Simulation summary

Q: What does r2SCAN give for Sc2Si3Ge in R-3m, no. 166 (in the Sc2Al3Ge lattice)?
A: The Drude plasma energy ħω_p averaged over directions is 5.901 eV, the free-carrier plasma energy in the ab plane is 5.949 eV, the Drude plasma frequency for light polarized along c is 5.804 eV, the mean ρ_0 × λ over crystal directions is 7.270 10⁻¹⁶ Ω m², the in-plane ρ_0 × λ (⊥ c) is 7.302 10⁻¹⁶ Ω m² and the product of resistivity and electron mean free path along the c direction is 7.206 10⁻¹⁶ Ω m².